First-principles data

hexagonal LaPtGa [#194] by r2SCAN → ε2 at 3 eV excluding the intraband (Drude) term 8.6, ε2 at 5 eV excluding the intraband (Drude) term 7.3
monoclinic CaAu2BiSb [#11] by r²SCAN+rVV10 → ε2 at 0.5 eV excluding the intraband (Drude) term 31, ε2 at 0.75 eV excluding the intraband (Drude) term 32, ε2 at 1 eV excluding the intraband (Drude) term 33, ε2 at 1.25 eV excluding the intraband (Drude) term 33, ε2 at 1.5 eV excluding the intraband (Drude) term 28, ε2 at 2 eV excluding the intraband (Drude) term 22
tetragonal LaMgCdGe2 [#119] by r2SCAN → ε2 at 0.5 eV excluding the intraband (Drude) term 36, ε2 at 0.75 eV excluding the intraband (Drude) term 27, ε2 at 1 eV excluding the intraband (Drude) term 20, ε2 at 1.25 eV excluding the intraband (Drude) term 21, ε2 at 1.5 eV excluding the intraband (Drude) term 15, ε2 at 2 eV excluding the intraband (Drude) term 22
monoclinic ZrBi2 [#12] by r²SCAN+rVV10 → ε2 at 0.5 eV excluding the intraband (Drude) term 70, ε2 at 0.75 eV excluding the intraband (Drude) term 54, ε2 at 1 eV excluding the intraband (Drude) term 34, ε2 at 1.25 eV excluding the intraband (Drude) term 27, ε2 at 1.5 eV excluding the intraband (Drude) term 22, ε2 at 2 eV excluding the intraband (Drude) term 19
Sr2RhPdIn4 [Amm2] by r2SCAN → ε2 at 3 eV excluding the intraband (Drude) term 11, ε2 at 5 eV excluding the intraband (Drude) term 4.3
orthorhombic Ba4MgAg3 [#25] by r2SCAN → ε2 at 3 eV excluding the intraband (Drude) term 4.7, ε2 at 5 eV excluding the intraband (Drude) term 2.8
tetragonal ScRh2Al [#123] by r2SCAN → ε2 at 0.5 eV excluding the intraband (Drude) term 65, ε2 at 0.75 eV excluding the intraband (Drude) term 60, ε2 at 1 eV excluding the intraband (Drude) term 39, ε2 at 1.25 eV excluding the intraband (Drude) term 25, ε2 at 1.5 eV excluding the intraband (Drude) term 20, ε2 at 2 eV excluding the intraband (Drude) term 17
Ba2Ag3Sn5 [P-4m2] by r2SCAN → ε2 at 0.5 eV excluding the intraband (Drude) term 61, ε2 at 0.75 eV excluding the intraband (Drude) term 31, ε2 at 1 eV excluding the intraband (Drude) term 32, ε2 at 1.25 eV excluding the intraband (Drude) term 21, ε2 at 1.5 eV excluding the intraband (Drude) term 26, ε2 at 2 eV excluding the intraband (Drude) term 24
tetragonal Ti2VCuN [#123] by r2SCAN → ε2 at 3 eV excluding the intraband (Drude) term 14, ε2 at 5 eV excluding the intraband (Drude) term 8.4
Pt2Zn [C2/m] by r2SCAN → ε2 at 0.5 eV excluding the intraband (Drude) term 92, ε2 at 0.75 eV excluding the intraband (Drude) term 64, ε2 at 1 eV excluding the intraband (Drude) term 47, ε2 at 1.25 eV excluding the intraband (Drude) term 34, ε2 at 1.5 eV excluding the intraband (Drude) term 25, ε2 at 2 eV excluding the intraband (Drude) term 24
monoclinic La2Ru2Zn2C [#12] by r2SCAN → ε2 at 3 eV excluding the intraband (Drude) term 16, ε2 at 5 eV excluding the intraband (Drude) term 6.6
orthorhombic Y2Zn5Si [#63] by r2SCAN → ε2 at 0.5 eV excluding the intraband (Drude) term 53, ε2 at 0.75 eV excluding the intraband (Drude) term 42, ε2 at 1 eV excluding the intraband (Drude) term 31, ε2 at 1.25 eV excluding the intraband (Drude) term 32, ε2 at 1.5 eV excluding the intraband (Drude) term 24, ε2 at 2 eV excluding the intraband (Drude) term 22